Calculated properties

Al2CaSiO6 (Cc), Al-site Mn (Mn_Al), site 4a at 0.3 0.4 0.97, in the growth that favours it most | r2SCAN with HSE06 band edges (remark: further charges may be stable) | E_form at the VBM (q = -1) 5.43 eV | E_form at the VBM (q = -2) 11.59 eV
wurtzite-stannite CdCu2SiSe4, H at an interstitial site (H_i), in the growth that favours it most | r2SCAN with HSE06 band edges | E_form at the VBM (q = +1) 1.06 eV | E_form at the VBM (q = -1) 2.62 eV
defect chalcopyrite zinc aluminum selenide, Zn-site Sm (Sm_Zn), in the growth that favours it most | r2SCAN with HSE06 band edges | E_form at the VBM (q = +1) -0.47 eV | E_form at the VBM (q = -1) 5.50 eV | E_form at the VBM (q = -2) 9.39 eV | E_form at the VBM (q = -3) 12.89 eV
tilasite (CaMgAsO4F), Mg-site Al (Al_Mg), in the growth that favours it most | r2SCAN with HSE06 band edges | E_form at the VBM (q = +1) -3.36 eV | E_form at the VBM (q = -1) 6.80 eV